First-principles data

1. LiIn5I6 (C2/m, monoclinic): r2SCAN+rVV10 volume 36 Å³ per atom
2. Hf4SnS5Se5 (P3m1, trigonal): SevenNet-0+D3(BJ) (machine-learned potential) formation energy -1.3 eV per atom
3. Hf2TiW3C2 (P3m1, trigonal): PBEsol density of states within about 0.2 eV of the Fermi level 0.935 states/eV per atom
4. Tl6In3Br14 (P3, trigonal): r2SCAN+rVV10 nearest neighbours (In–Br) 2.51 Å, nearest neighbours (Tl–Br) 3.19 Å
5. C7H11NO4 (P21, monoclinic), P = 2 GPa: r2SCAN+D3(BJ) calculated smallest direct gap 4.976 eV
6. BaTiMnP2O (Pmmm, orthorhombic), using the BaTiMnAs2O cell parameters: PBEsol (remark: without LO-TO splitting) highest zone-center phonon frequency 487 cm⁻¹
7. Er3CuGa2Al3 (P-62m, hexagonal): r2SCAN formation energy -0.7 eV per atom
8. TiTaNi4 (P4/mmm, tetragonal): r2SCAN formation energy -0.4 eV per atom
9. lukkulaisvaaraite (Ag2Pd14Te9): PBEsol density 10.08 g/cm³, energy above competing phases 23 meV/atom, states at Fermi level 0.38 per eV per atom [measured: density 9.993 g/cm³ (lukkulaisvaaraite, calculated from X-ray cell)]
10. Pt5InAs (P4/mmm, tetragonal): HSE06 calculated band gap 0.0 eV
11. Y2O2(CO3) (yttrium oxycarbonate) (Cmcm, orthorhombic): r2SCAN electronic permittivity 3.47, ionic permittivity 8.65, refractive index 1.86, birefringence 0.107, reflectance below the gap 0.091, electronic polarisability 10.5 Å³ per formula unit
12. Cu3AsS4 (P-43m): r2SCAN mean on site force constant (Cu) 76 N/m, mean on site force constant (As) 169 N/m, mean on site force constant (S) 128 N/m